{"compound": "Sr2Hf3O8", "space_group": "C2/m", "system": "strontium-on-hafnium antisite (Sr_Hf), 4h site at (0, 0.26, 0.5)", "method": "r2SCAN with HSE06 band edges", "luminescence band width at 300 K for capture of an electron by the defect with charge -1 [eV]": 0.68}